Formula  Symmetry  Method  Result
Tl3HgBr5  I4/mcm  HSEsol  cell volume (36 atoms) 1140 Å³
ZrF2  P6_3/mmc  r²SCAN+rVV10  cell volume (Z = 2) 81.18 Å³